First-principles data

With DFT (r2SCAN), we obtain for NaTaB$_{3}$ in R$\bar{3}$m, No. 166 a cell volume (hexagonal axes) of 347.7 Å³ and a number of formula units Z of 6.
Calculations on Cu$_{5}$Co$_{3}$ in P$\bar{6}$m2, No. 187 with DFT-PBEsol yield a cell volume (8 atoms) of 95.43 Å³.
With hybrid DFT (HSE06), we obtain for CsRbBa$_{2}$AsSb in P4mm, No. 99 a cell volume of 293.9 Å³ and a number of formula units Z of 1.
Calculations on K$_{2}$TlInSb$_{2}$ in Cm, No. 8 with hybrid DFT (HSE06) yield a cell volume (12 atoms) of 450.3 Å³.
With DFT (r2SCAN), we obtain for Ba$_{11}$Ta$_{4}$V$_{4}$O$_{31}$ in R$\bar{3}$m, No. 166 a cell volume (hexagonal axes, 150 atoms) of 2278 Å³.
With DFT (r2SCAN), we obtain for YAlN2 in P3121 a cell volume (Z = 3) of 157.6 Å³.
Calculations on Pb2FeNbO6 in P4/mmm with DFT-PBEsol (remark: doubtful) yield a cell volume of 123.7 Å³ and a number of atoms in the cell of 10.
Calculations on fluorite-type SnO2 in Fm-3m with DFT-PBEsol yield a cell volume (Z = 4) of 135.3 Å³.